Calculated properties

* TiSnF<sub>6</sub> in P1: a learned potential, harmonic, at constant volume, on a structure that the potential relaxed and DFT didn't harmonic phonon heat capacity at 298 K calculated with a machine-learned potential 166.4 J/(mol K)